DFT results

- CuMoZr$_2$ (Fm$\bar{3}$m): LDA volume of the conventional unit cell 272.5 Å³, number of formula units Z 4
- CaZnGa2Al (F222): r2SCAN+SOC volume of the conventional unit cell (20 atoms) 381.4 Å³, volume per atom 19.07 Å³
- Ni2CuSn (F-43m): r2SCAN+rVV10 unit cell volume 206.8 Å³, number of atoms in the cell 16, volume per atom 12.92 Å³
- CaIn$_2$Rh$_2$ (P4/mbm): r2SCAN unit cell volume 190.1 Å³, number of formula units Z 2, volume per atom 19.01 Å³
- Au$_5$Ni$_3$Sn$_8$ (P$\bar{3}$m1): PET-OMat-S (machine-learned potential) unit cell volume (16 atoms) 336.5 Å³, volume per atom 21.03 Å³
- MnVOF5·4H2O (P1): HSE06+D3 unit cell volume (Z = 2) 360.0 Å³
- CrLi$_2$Se$_4$Ti (P2/m): MACE-MPA-0 (machine-learned potential) conventional cell volume (8 atoms) 152.2 Å³
- HfN$_5$SrY$_3$ (P4/nmm): r2SCAN unit cell volume (Z = 2) 313.4 Å³, volume per atom 15.67 Å³
- BiK$_2$O$_6$Ta (Fm$\bar{3}$m): PBEsol volume of the unit cell (Z = 4) 540.3 Å³
- AsCa$_4$Sb (P4/mmm): r2SCAN+SOC cell volume V 184.6 Å³, number of formula units Z 1
- AlFe$_8$Nb$_3$ (P3m1): r2SCAN unit-cell volume 160.4 Å³, number of formula units Z 1, volume per atom 13.37 Å³
- ordered Mg$_{0.25}$Cd$_{0.25}$Zn$_{0.5}$Te$_{0.25}$Se$_{0.75}$ (Pm): PBEsol cell volume (16 atoms) 418.9 Å³